Task: estimate the G0W0 from r2SCAN result for tetragonal Li4In4Sn [I4/mmm, No. 139].
Answer: lifetime of electrons at 2 eV by G0W0 10.5 fs, inelastic mean free path of electrons at 2 eV by G0W0 8.4 nm, inelastic mean free path of electrons at 5 eV by G0W0 2.11 nm, lifetime of holes at 2 eV by G0W0 6.5 fs and inelastic mean free path of holes at 2 eV by G0W0 4.9 nm